Within PET-OMAD-S (machine-learned potential), trigonal BaMgPd2Zn2 [P-3m1, No. 164] is found to have a lowest optical phonon at the zone centre (negative if imaginary) of 57.29 cm⁻¹.

hexagonal CeCuSn [P6_3/mmc, No. 194] was studied in DFT-HSE06, where its computed band gap equals 0.00 eV.

Within DFT-r2SCAN, a hafnium–hafnium defect pair (HfAl–HfAl) in theta-alumina [C2/m, No. 12] (remark: the host may rearrange around Hf_Al–Hf_Al(-1)) is found to have a transition level above valence band (0/-1) of 5.01 eV.

Within DFT-r2SCAN, BaRh12Si6 [R-3m] is found to have a mean Bader charge (Ba) of 1.37 e, a mean Bader charge (Rh) of -0.65 e and a mean Bader charge (Si) of 1.07 e.

rhombohedral CaLa2TiO6 [R3, No. 146] was studied in HSE06+BSE (remark: doubtful), where its binding energy of the lowest direct exciton equals 0.878 eV, its energy of the lowest bright exciton equals 4.488 eV and its refractive index at 589 nm with excitons equals 2.233.

Within HSE06 with spin–orbit coupling, n-type carriers in monoclinic Bi2InS4F [C2/m, No. 12] is found to have a Seebeck coefficient at 900 K (doping 1e+18 per cm³) of -688 μV/K, a Seebeck coefficient at 900 K (doping 1e+19 per cm³) of -490 μV/K, a Seebeck coefficient at 900 K (doping 1e+20 per cm³) of -294 μV/K and a Seebeck coefficient at 900 K (doping 1e+21 per cm³) of -121 μV/K.

TiIrPt2 [P4/mmm] was studied in DFT (LDA), where its computed band gap equals 0.00 eV.

MgZn2-type TmRu2 was studied in r²SCAN with the coupling to phonons, where its Sommerfeld coefficient γ in r2SCAN equals 13.79 mJ/(mol K²).

Within DFT-r2SCAN, monoclinic La3Pt7Ga4 [C2/m, No. 12] is found to have a formation energy of -1.05 eV/atom.

Hole-type charge carriers in orthorhombic ordered Cd0.5Zn0.5S [Pna2_1, No. 33] was studied in r²SCAN with spin–orbit coupling, where its Seebeck coefficient at 600 K (doping 1e+18 per cm³) equals 679 μV/K, its Seebeck coefficient at 600 K (doping 1e+19 per cm³) equals 481 μV/K, its Seebeck coefficient at 600 K (doping 1e+20 per cm³) equals 288 μV/K and its Seebeck coefficient at 600 K (doping 1e+21 per cm³) equals 120 μV/K.

tetragonal BaAg6Ga2 [P4/mmm, No. 123] was studied in DFT-r2SCAN, where its unscreened plasma energy of free electrons equals 5.09 eV, its least unscreened plasma energy over polarisations equals 4.68 eV, its lowest plasmon equals 7.51 eV, its plasmonic quality −ε1/ε2 at 633 nm equals 0.77, its sunlight absorbed by an opaque piece equals 31 % and its daylight through a 10 nm film equals 32 %.

Within r²SCAN+rVV10, a film of LaZn5(0001) on LuRh2(111) is found to have a work of separation of 3.97 J/m², a shortest distance across of 2.59 Å and a contact potential of -1.53 eV.

Within r²SCAN+rVV10, monoclinic C8H10N4Se2 [C2/c, No. 15] is found to have an elastic constant (C11) of 21.1 GPa, an elastic constant (C12) of 6.5 GPa, an elastic constant (C13) of 5.0 GPa, an elastic constant (C22) of 21.1 GPa, an elastic constant (C23) of 10.9 GPa and an elastic constant (C33) of 37.3 GPa.

tetragonal Sc4Sb2O [I4/mmm, No. 139] was studied in DFT-r2SCAN, where its unscreened plasma energy of free electrons equals 2.65 eV, its least unscreened plasma energy over polarisations equals 1.95 eV, its lowest plasmon equals 15.80 eV, its sunlight absorbed by an opaque piece equals 55 %, its daylight through a 10 nm film equals 51 % and its width of hyperbolic range equals 0.00 eV.

tetragonal Zr5Ni4Al [P4/m, No. 83] was studied in DFT-r2SCAN, where its shear modulus equals 45.0 GPa, its Young's modulus equals 122 GPa, its Poisson ratio equals 0.36, its density equals 7.01 g/cm³, its hydrostatic bulk modulus equals 140 GPa and its universal anisotropy index equals 0.39.

Mg3ZrFe8 [R3m] was studied in DFT-r2SCAN, where its nearest neighbours (Fe–Fe) equals 2.47 Å, its nearest neighbours (Mg–Fe) equals 2.88 Å and its nearest neighbours (Zr–Fe) equals 2.91 Å.

orthorhombic LiNiPaO4 [Imma, No. 74] was studied in r²SCAN+U, where its hole mass (along c) equals 1.8 m_e, its hole mass (along a) equals 4.0 m_e and its hole mass (along b) equals 6.1 m_e.

Within DFT-r2SCAN, monoclinic TlAc2PuO8 [P2/m, No. 10] is found to have an electrons per atom (filled shells, Ac 5f) of 0.4, a band centre from the valence band top (filled shells, Ac 5f) of -2.05 eV, an electrons per atom (filled shells, Pu 6d) of 1.5, a band centre from the valence band top (filled shells, Pu 6d) of -3.37 eV, an electrons per atom (filled shells, Pu 5f) of 4.7 and a band centre from the valence band top (filled shells, Pu 5f) of -1.79 eV.

triclinic C15H9Br2NO3 [P-1, No. 2] was studied in r²SCAN+rVV10, where its energy above hull equals 410 meV/atom, its cohesive energy equals 5.13 eV/atom and its density equals 1.98 g/cm³.

Within DFT-HSE06, Bi3GaSe6 [Cmc21] is found to have a computed least direct gap of 1.65 eV, a computed band gap with spin-orbit coupling of 1.09 eV and a computed least direct gap with spin-orbit coupling of 1.18 eV.

Within r²SCAN+rVV10, P-3m1 CaMg2As2(10-11) on P-3m1 CaCd2As2(10-11) is found to have a work of separation of 1.33 J/m², a shortest distance across of 2.63 Å and an interface dipole of -0.526 eV.

Neutral nickel on the silver site (NiAg) in orthorhombic Ag2Cu3NiSn2 [Pmm2, No. 25] (cell size N_atoms = 32) was studied in DFT-r2SCAN, where its mean outward shift of the defect site's first shell of neighbours equals -0.087 Å and its largest shift of a host atom equals 0.172 Å.

Within DFT-HSE06, rhombohedral ZnMn2SnO6 [R3, No. 146] is found to have a computed least direct gap of 1.65 eV and a computed band gap with spin-orbit coupling of 1.52 eV.

monoclinic Li4In6Se11 [C2, No. 5] was studied in r²SCAN+rVV10, where its net magnetic moment equals 0.00 μB/atom.